Crystal & Space group & Case & Method & Holes' deformation potential [eV] \\
\hline
tellurobismuthite (bismuth telluride) & - & - & strained cells' levels (r2SCAN, without spin-orbit coupling) & 4.0 \\
sodium magnesium arsenide NaMgAs & P4/nmm & temperature: 900, bands: hse06, carriers: holes, doping: 19 & strained cells' levels (r2SCAN, without spin-orbit coupling) & 3.1 \\
sodium indium sulfide NaInS2 & R-3m & - & strained cells' levels (r2SCAN, without spin-orbit coupling) & 2.1 \\
magnesium mercury selenide MgHg2Se3 & Imm2 & - & strained cells' levels (r2SCAN, without spin-orbit coupling) & 1.6 \\
barium strontium bismuth oxide BaSr3Bi2O & I4mm & - & strained cells' levels (r2SCAN, without spin-orbit coupling) & 2.7 \\
mercury cadmium telluride HgCd2Te3 & Cc & - & strained cells' levels (r2SCAN, without spin-orbit coupling) & 2.4 \\